Fe2GeMn3O8 (R3m, no. 160) by r2SCAN+U → magnetization M 1.07 μB/atom
ILa3O4 (P4/mmm, no. 123) by r2SCAN+rVV10 → magnetization M 0.00 μB/atom
BIrPt (P-3m1, no. 164) by r2SCAN+rVV10 → magnetization M 0.00 μB/atom
tin(II) sulfide (Cmmm, no. 65) by r2SCAN+rVV10 → density 5.29 g/cm3, energy relative to the most stable decomposition products 125 meV/atom, E_coh 3.67 eV atom⁻¹, electronic DOS g(EF) 0.13 per eV per atom [observed: SnS (Pnma): cohesive energy 682 kJ/mol (heats of formation); SnS (herzenbergite, GeS type, Pnma): density 5.197 g/cm³ (298 K, X-ray diffraction)]